DFT results

formula & space group & theory & unit cell volume (Z = 1) [Å³] & volume per atom [Å³] \\
\hline
PtPd2CoSi4 & Pm & DFT (PBEsol) & 110.5 & 13.81 \\